Simulation summary

formula, space group, theory, remark, formation energy from the elements [eV per atom]
Nb6GaPt, Pm-3, r2SCAN, -, -0.36
HgZnSe2, Pmn21, PET-OMAD-S (machine-learned potential), -, -0.43
Cu2SiO3(SeO3), P-1, HSE06+D3, -, -1.34
Hf4FeAl, P4/mcc, r2SCAN, -, -0.15
Ba3In2P4, C2/m, SG4, doubtful: it includes the strain energy of another functional's geometry, -0.75
Nb3AlC, Cmcm, r2SCAN, -, -0.52
Cs2ThO3, C2/m, r2SCAN, -, -2.69
Zr3TaC3N, R3m, r2SCAN, -, -1.21
SrLaPd10, Pmmm, r2SCAN, -, -0.49
Ru2N, Pnnm, HSE06, -, 0.47
Co4Ni16OsPt19, I-4, r2SCAN, -, -0.11
Mn5Pd4Pt, Pmmm, r2SCAN, -, -0.59
Bi5Al2O12, C2/m, r2SCAN, -, -1.67
skutterudite CeFe4P12, -, r2SCAN, -, -0.60
Ni3PdTl8, Pm-3m, HSE06, -, 0.09
Zn2(PO4)F, C2/c, r2SCAN, -, -2.25